First-principles data

CrMg14O16Zn (#47) | r2SCAN+U | magnetization M 0.12 μ_B/atom